DFT results

Within r²SCAN, Ga₄MgMn₂ (P4/mbm) (remark: the magnetic order is undecided) is found to have a magnetic moment of 0.00 μB/atom.

LaMo₂Si₂Tc₂ (Cmmm) was studied in r²SCAN, where its magnetic moment equals 0.00 μB/atom.

Au₂Cs₂Si (Fd3̄m) was studied in GGA-PBE, where its magnetic moment equals 0.00 μB/atom.

Within r2SCAN+rVV10, Ca₇NOSb₃ (Cmcm) is found to have a magnetic moment of 0.00 μB/atom.

Pb3TaS2 (P-6m2) was studied in r2SCAN+rVV10, where its magnetic moment equals 0.00 μB/atom.

Within r²SCAN, DyNaPb₂ (I4/mmm) (remark: 4f moments left out) is found to have a magnetic moment of 0.00 μB/atom.

Li11Pd4 (P-6m2) was studied in r²SCAN, where its magnetic moment equals 0.00 μB/atom.

Within r²SCAN, AgLa₂O₄ (I4/mmm) is found to have a magnetic moment of 0.00 μB/atom.

B-gadolinium oxide was studied in HSE, where its magnetic moment equals 0.00 μB/atom.

Hf2ON2 (Pbcn) was studied in r2SCAN+rVV10, where its magnetic moment equals 0.00 μB/atom.

UTeO6 (R-3) was studied in r²SCAN, where its magnetic moment equals 0.00 μB/atom.

BaGaN (P4/nmm) was studied in r2SCAN+rVV10, where its magnetic moment equals 0.00 μB/atom.

lithium manganese phosphate (P2₁/c) was studied in r2SCAN+U, where its magnetic moment equals 0.00 μB/atom.

Within r²SCAN, HoRhSi (I4₁md) (remark: 4f moments left out) is found to have a magnetic moment of 0.00 μB/atom.

Na2Li4Br3Cl3 (Cm) was studied in GGA-PBEsol, where its magnetic moment equals 0.00 μB/atom.

Cu₃HPt (Pm3̄m) was studied in r²SCAN, where its magnetic moment equals 0.00 μB/atom.

AsKSSe (Cc) was studied in rev-vdW-DF2, where its magnetic moment equals 0.00 μB/atom.

beta-quartz-type iron phosphate was studied in r²SCAN, where its magnetic moment equals 0.00 μB/atom.

Within r2SCAN+rVV10, potassium azide (P4/mmm) is found to have a magnetic moment of 0.00 μB/atom.

B₄LaRh₄ (P4₂/n) was studied in GGA-PBE, where its magnetic moment equals 0.00 μB/atom.

Within r²SCAN, SrU2O6 (P3112) (remark: the magnetic order is undecided) is found to have a magnetic moment of 0.22 μB/atom.

Within r2SCAN+rVV10, ordered CsSb₀.₂₅P₀.₇₅ (Pmmm) is found to have a magnetic moment of 0.00 μB/atom.

Within r2SCAN+rVV10, BiSbTe₃ (R3m) is found to have a magnetic moment of 0.00 μB/atom.

Within HSEsol, NaTlSe2 (I-42d) is found to have a magnetic moment of 0.00 μB/atom.